Computed values

SrFeN3 (Cmcm)
functional: r²SCAN
net magnetic moment: 0.00 μB/formula unit

FeIr$_{4}$In$_{3}$ (P4/mmm)
functional: DFT-LDA
remark: another spin order may be lower
net magnetic moment: 3.94 μB/formula unit

Hg$_{2}$CdZnS$_{4}$ (Pm)
functional: r²SCAN+rVV10
net magnetic moment: 0.00 μB/formula unit

Fe$_{7}$Ga (Im-3m)
functional: r²SCAN
net magnetic moment: 17.99 μB/formula unit

Cs$_{2}$RbMg$_{3}$F$_{9}$ (R-3m)
functional: r²SCAN+rVV10
net magnetic moment: 0.00 μB/formula unit

Ta2WAu2C2 (R3m)
functional: r²SCAN
net magnetic moment: 0.00 μB/formula unit

NaEuAg$_{2}$Cu$_{2}$Ge$_{4}$ (C222)
functional: HSE
remark: another spin order may be lower
net magnetic moment: 6.89 μB/formula unit

MnWI$_{6}$ (R-3)
functional: r²SCAN+U+rVV10
remark: the magnetic order is undecided
net magnetic moment: 3.00 μB/formula unit

Zr2TaC3 (I4/mmm)
functional: r²SCAN
net magnetic moment: 0.00 μB/formula unit

LiBa$_{2}$GaO$_{4}$ (P3$_{2}$21)
functional: r²SCAN
net magnetic moment: 0.00 μB/formula unit

TiCo (Pm-3m)
functional: r²SCAN
remark: doubtful
net magnetic moment: 0.86 μB/formula unit

GaPaSe4 (I41/a)
functional: r²SCAN
net magnetic moment: 0.00 μB/formula unit

BaCu3V2O8(OH)2 (C2/m)
functional: r²SCAN
net magnetic moment: 0.00 μB/formula unit

TiCrSb (Pnma)
functional: GGA-PBEsol
net magnetic moment: 0.00 μB/formula unit

MgAl$_{2}$SiAs$_{4}$ (I-42m)
functional: HSE
net magnetic moment: 0.00 μB/formula unit

EuIn$_{2}$ (P-6m2)
functional: GGA-PBE
net magnetic moment: 7.2 μB/formula unit

HfCo$_{3}$ (Pm-3m)
functional: r²SCAN
net magnetic moment: 2.8 μB/formula unit

Au2 Ba1 Pu1 Sn2 (P-3m1)
functional: r²SCAN
net magnetic moment: 0.00 μB/formula unit

K3CoO4 (I-42m)
functional: r²SCAN+U
net magnetic moment: 0.00 μB/formula unit

Ba$_{2}$NiZnN (P4/mmm)
functional: r²SCAN
net magnetic moment: 0.00 μB/formula unit

Mg2AuO2Cl (R-3m)
functional: r²SCAN
net magnetic moment: 0.00 μB/formula unit

Ti2Ag2O (P-3m1)
functional: r²SCAN
net magnetic moment: 0.00 μB/formula unit

K$_{4}$CuP$_{2}$S$_{8}$ (P-1)
functional: r²SCAN
remark: other calculations of this phase find no net moment
net magnetic moment: 1.00 μB/formula unit

CsIn$_{5}$Te$_{8}$ (C2/m)
functional: r²SCAN+rVV10
net magnetic moment: 0.00 μB/formula unit

Ca$_{3}$Y$_{5}$P$_{4}$ (R-3m)
functional: r²SCAN
net magnetic moment: 0.00 μB/formula unit

ZnCo$_{3}$C (Pm-3m)
functional: DFT-LDA
remark: other calculations of this phase find no net moment
net magnetic moment: 0.95 μB/formula unit

MgHgSi2As4 (I-4)
functional: r²SCAN+rVV10
net magnetic moment: 0.00 μB/formula unit

dilithium tetrafluoroberyllate (Li$_{2}$BeF$_{4}$) (I-42m)
functional: HSEsol
net magnetic moment: 0.00 μB/formula unit

CGGG (Ca$_{3}$Ga$_{2}$Ge$_{3}$O$_{12}$) (Ia-3d)
functional: r²SCANh
net magnetic moment: 0.00 μB/formula unit

digallium monosulfide (Ga$_{2}$S) (P6$_{3}$/mmc)
functional: r²SCAN+rVV10
net magnetic moment: 0.00 μB/formula unit

Fe$_{6}$InSb (P4/mmm)
functional: HSE12s
remark: another spin order may be lower
net magnetic moment: 18.03 μB/formula unit

ScPt$_{5}$Ge (P4/mmm)
functional: r²SCAN
net magnetic moment: 0.00 μB/formula unit